Sr4PbO5 (C2/m, no. 12); r²SCAN; shear modulus: 55 GPa; Young's modulus: 139 GPa
ScAsTe (Pnma, no. 62); r²SCAN; electron density of states mass: 0.71 m_e; effective density of conduction states at 300 K: 1.5e+19 per cm³; distance to the next conduction band: 0.00 eV; hole mass: 0.39 m_e; hole density of states mass: 1.1 m_e; effective density of valence states at 300 K: 3e+19 per cm³